Calculated properties

Crystal & Symmetry & Method & Result \\
\hline
LiPuO2 & P21/c & r²SCAN+U & lithium electric field gradient (Vzz) 0.41 ×10²¹ V/m²; asymmetry parameter η of the Li EFG tensor 0.58; Li quadrupolar coupling constant CQ (absolute value) 0.401 MHz; highest-frequency Li NQR line 0.211 MHz \\
Ta4FeC2 & Cmcm & r²SCAN & iron electric field gradient (Vzz) -3.65 ×10²¹ V/m²; asymmetry parameter η of the Fe EFG tensor 0.85; carbon electric field gradient (Vzz) -0.40 ×10²¹ V/m²; asymmetry parameter η of the C EFG tensor 0.29 \\
C12H15NO4S & P-1 & r²SCAN+rVV10 & nitrogen electric field gradient (Vzz) -9.23 ×10²¹ V/m²; asymmetry parameter η of the N EFG tensor 0.40; N quadrupolar coupling constant CQ (absolute value) 4.56 MHz; highest-frequency N NQR line 3.88 MHz; sulfur electric field gradient (Vzz) 5.44 ×10²¹ V/m²; asymmetry parameter η of the S EFG tensor 0.19 \\
La2Fe5Si4 & Fmmm & r²SCAN & lanthanum electric field gradient (Vzz) 10.2 ×10²¹ V/m²; asymmetry parameter η of the La EFG tensor 0.41; La quadrupolar coupling constant CQ (absolute value) 50.8 MHz; highest-frequency La NQR line 10.7 MHz; silicon electric field gradient (Vzz) 4.05 ×10²¹ V/m²; asymmetry parameter η of the Si EFG tensor 0.62 \\
Sr2Cu4Zn3Ga & P-4m2 & r²SCAN & strontium electric field gradient (Vzz) -0.58 ×10²¹ V/m²; asymmetry parameter η of the Sr EFG tensor 0.28; Sr quadrupolar coupling constant CQ (absolute value) 4.29 MHz; highest-frequency Sr NQR line 0.710 MHz; gallium electric field gradient (Vzz) -0.43 ×10²¹ V/m²; asymmetry parameter η of the Ga EFG tensor 0.00 \\
Ca3Au2Zn & P4/mmm & r²SCAN & zinc electric field gradient (Vzz) 1.22 ×10²¹ V/m²; asymmetry parameter η of the Zn EFG tensor 0.00; Zn quadrupolar coupling constant CQ (absolute value) 3.60 MHz; highest-frequency Zn NQR line 1.08 MHz \\
Ti3Cu & P4/mmm & r²SCAN & copper electric field gradient (Vzz) -2.83 ×10²¹ V/m²; asymmetry parameter η of the Cu EFG tensor 0.00; Cu quadrupolar coupling constant CQ (absolute value) 15.1 MHz; highest-frequency Cu NQR line 7.53 MHz \\
Mn2Fe5SiB2 & P4/mbm & r²SCAN & manganese electric field gradient (Vzz) 3.05 ×10²¹ V/m²; asymmetry parameter η of the Mn EFG tensor 0.38; Mn quadrupolar coupling constant CQ (absolute value) 24.3 MHz; highest-frequency Mn NQR line 7.11 MHz; silicon electric field gradient (Vzz) 1.30 ×10²¹ V/m²; asymmetry parameter η of the Si EFG tensor 0.00 \\
ordered K0.5Li0.5BeCl3 & R-3 & r²SCAN+rVV10 & potassium electric field gradient (Vzz) -0.52 ×10²¹ V/m²; asymmetry parameter η of the K EFG tensor 0.00; K quadrupolar coupling constant CQ (absolute value) 0.759 MHz; highest-frequency K NQR line 0.379 MHz; lithium electric field gradient (Vzz) 0.00 ×10²¹ V/m²; beryllium electric field gradient (Vzz) 0.98 ×10²¹ V/m² \\
CsCuPaTe3 & Cmcm & r²SCAN+rVV10 & cesium electric field gradient (Vzz) 3.79 ×10²¹ V/m²; asymmetry parameter η of the Cs EFG tensor 0.90; Cs quadrupolar coupling constant CQ (absolute value) 0.314 MHz; highest-frequency Cs NQR line 0.062 MHz; copper electric field gradient (Vzz) -0.44 ×10²¹ V/m²; asymmetry parameter η of the Cu EFG tensor 0.46 \\
anti-Ruddlesden–Popper Ca4Bi2O & - & r²SCAN+rVV10 & bismuth electric field gradient (Vzz) -5.36 ×10²¹ V/m²; asymmetry parameter η of the Bi EFG tensor 0.00; Bi quadrupolar coupling constant CQ (absolute value) 54.7 MHz; highest-frequency Bi NQR line 9.12 MHz; oxygen electric field gradient (Vzz) 2.98 ×10²¹ V/m²; asymmetry parameter η of the O EFG tensor 0.00 \\
Sr2Pd3Ga5 & Ibam & r²SCAN & strontium electric field gradient (Vzz) 0.87 ×10²¹ V/m²; asymmetry parameter η of the Sr EFG tensor 0.59; Sr quadrupolar coupling constant CQ (absolute value) 6.41 MHz; highest-frequency Sr NQR line 1.04 MHz \\
CaGeWO6 & P-31c & r²SCAN & calcium electric field gradient (Vzz) -0.67 ×10²¹ V/m²; asymmetry parameter η of the Ca EFG tensor 0.00; Ca quadrupolar coupling constant CQ (absolute value) 0.666 MHz; highest-frequency Ca NQR line 0.143 MHz; germanium electric field gradient (Vzz) -0.45 ×10²¹ V/m²; asymmetry parameter η of the Ge EFG tensor 0.00 \\
ScTiN2 & P4/mmm & r²SCAN & scandium electric field gradient (Vzz) 0.04 ×10²¹ V/m²; asymmetry parameter η of the Sc EFG tensor 0.00; Sc quadrupolar coupling constant CQ (absolute value) 0.233 MHz; highest-frequency Sc NQR line 0.050 MHz; titanium electric field gradient (Vzz) -0.62 ×10²¹ V/m²; asymmetry parameter η of the Ti EFG tensor 0.00 \\
BaPbSiS4 & P21/m & r²SCAN+rVV10 & barium electric field gradient (Vzz) 4.25 ×10²¹ V/m²; asymmetry parameter η of the Ba EFG tensor 0.55; Ba quadrupolar coupling constant CQ (absolute value) 24.2 MHz; highest-frequency Ba NQR line 12.7 MHz; lead electric field gradient (Vzz) 19.3 ×10²¹ V/m²; asymmetry parameter η of the Pb EFG tensor 0.23 \\
Mg5Pd3Zn & P63/mcm & r²SCAN & palladium electric field gradient (Vzz) -1.62 ×10²¹ V/m²; asymmetry parameter η of the Pd EFG tensor 0.18; Pd quadrupolar coupling constant CQ (absolute value) 25.8 MHz; highest-frequency Pd NQR line 7.69 MHz; zinc electric field gradient (Vzz) -1.56 ×10²¹ V/m²; asymmetry parameter η of the Zn EFG tensor 0.00 \\
Ca8MgGa2 & Immm & r²SCAN & magnesium electric field gradient (Vzz) -1.13 ×10²¹ V/m²; asymmetry parameter η of the Mg EFG tensor 0.74; Mg quadrupolar coupling constant CQ (absolute value) 5.44 MHz; highest-frequency Mg NQR line 1.50 MHz; gallium electric field gradient (Vzz) -5.28 ×10²¹ V/m²; asymmetry parameter η of the Ga EFG tensor 0.27 \\
V4C2AsS & P-6m2 & r²SCAN & sulfur electric field gradient (Vzz) 1.82 ×10²¹ V/m²; asymmetry parameter η of the S EFG tensor 0.00; S quadrupolar coupling constant CQ (absolute value) 3.05 MHz; highest-frequency S NQR line 1.52 MHz \\
C8H16Br2CuN8O2 & P21/c & r²SCAN+rVV10 & copper electric field gradient (Vzz) -9.01 ×10²¹ V/m²; asymmetry parameter η of the Cu EFG tensor 0.13; Cu quadrupolar coupling constant CQ (absolute value) 47.9 MHz; highest-frequency Cu NQR line 24.0 MHz; oxygen electric field gradient (Vzz) -19.1 ×10²¹ V/m²; asymmetry parameter η of the O EFG tensor 0.88 \\
alpha-Li7VN4 & - & r²SCAN & vanadium electric field gradient (Vzz) 1.60 ×10²¹ V/m²; asymmetry parameter η of the V EFG tensor 0.00; V quadrupolar coupling constant CQ (absolute value) 2.02 MHz; highest-frequency V NQR line 0.432 MHz; nitrogen electric field gradient (Vzz) 1.08 ×10²¹ V/m²; asymmetry parameter η of the N EFG tensor 0.57 \\
SrLa3Cu4O10 & Pm & r²SCAN & strontium electric field gradient (Vzz) 3.41 ×10²¹ V/m²; asymmetry parameter η of the Sr EFG tensor 0.67; Sr quadrupolar coupling constant CQ (absolute value) 25.1 MHz; highest-frequency Sr NQR line 4.03 MHz \\
HfRhZn2 & Pmmn & r²SCAN & zinc electric field gradient (Vzz) -2.35 ×10²¹ V/m²; asymmetry parameter η of the Zn EFG tensor 0.51; Zn quadrupolar coupling constant CQ (absolute value) 6.93 MHz; highest-frequency Zn NQR line 1.98 MHz \\
Mg2Pt3O8 & C2/m & r²SCAN & magnesium electric field gradient (Vzz) 0.48 ×10²¹ V/m²; asymmetry parameter η of the Mg EFG tensor 0.60; Mg quadrupolar coupling constant CQ (absolute value) 2.33 MHz; highest-frequency Mg NQR line 0.658 MHz \\
CoRh4Ir5 & P4/mmm & r²SCAN & cobalt electric field gradient (Vzz) 2.31 ×10²¹ V/m²; asymmetry parameter η of the Co EFG tensor 0.00; Co quadrupolar coupling constant CQ (absolute value) 23.5 MHz; highest-frequency Co NQR line 5.03 MHz \\
Ba2Ru2As2N & C2/m & r²SCAN & nitrogen electric field gradient (Vzz) -1.82 ×10²¹ V/m²; asymmetry parameter η of the N EFG tensor 0.88; N quadrupolar coupling constant CQ (absolute value) 0.900 MHz; highest-frequency N NQR line 0.874 MHz \\
AcI2F & R3m & r²SCAN+rVV10 & actinium electric field gradient (Vzz) 23.8 ×10²¹ V/m²; asymmetry parameter η of the Ac EFG tensor 0.00; fluorine electric field gradient (Vzz) -4.61 ×10²¹ V/m²; asymmetry parameter η of the F EFG tensor 0.00 \\
HfIr6Zn5 & Cmmm & r²SCAN & hafnium electric field gradient (Vzz) 1.45 ×10²¹ V/m²; Hf quadrupolar coupling constant CQ (absolute value) 118 MHz; highest-frequency Hf NQR line 25.0 MHz \\
CeZr2GeO8 & I-42m & r²SCAN & cerium electric field gradient (Vzz) -11.8 ×10²¹ V/m²; asymmetry parameter η of the Ce EFG tensor 0.00; zirconium electric field gradient (Vzz) 12.5 ×10²¹ V/m²; asymmetry parameter η of the Zr EFG tensor 0.00; Zr quadrupolar coupling constant CQ (absolute value) 53.4 MHz; highest-frequency Zr NQR line 16.0 MHz \\
SrCuF5 & C2/c & r²SCAN & strontium electric field gradient (Vzz) 2.11 ×10²¹ V/m²; asymmetry parameter η of the Sr EFG tensor 0.90; Sr quadrupolar coupling constant CQ (absolute value) 15.5 MHz; highest-frequency Sr NQR line 2.41 MHz; copper electric field gradient (Vzz) 8.37 ×10²¹ V/m²; asymmetry parameter η of the Cu EFG tensor 0.86 \\
Ba2GaSbO6 & Fm-3m & r²SCAN & barium electric field gradient (Vzz) 0.00 ×10²¹ V/m²; gallium electric field gradient (Vzz) 0.00 ×10²¹ V/m²; antimony electric field gradient (Vzz) 0.00 ×10²¹ V/m²; oxygen electric field gradient (Vzz) 12.4 ×10²¹ V/m²; asymmetry parameter η of the O EFG tensor 0.00; O quadrupolar coupling constant CQ (absolute value) 7.67 MHz \\
Sc4Rh2PtSn & R-3m & r²SCAN & rhodium electric field gradient (Vzz) -0.09 ×10²¹ V/m²; asymmetry parameter η of the Rh EFG tensor 0.00; tin electric field gradient (Vzz) -1.27 ×10²¹ V/m²; asymmetry parameter η of the Sn EFG tensor 0.00 \\
Rb2AgTaTe4 & Fddd & r²SCAN+rVV10 & rubidium electric field gradient (Vzz) 1.01 ×10²¹ V/m²; asymmetry parameter η of the Rb EFG tensor 0.47; Rb quadrupolar coupling constant CQ (absolute value) 3.26 MHz; highest-frequency Rb NQR line 1.69 MHz; silver electric field gradient (Vzz) -3.98 ×10²¹ V/m²; asymmetry parameter η of the Ag EFG tensor 0.22 \\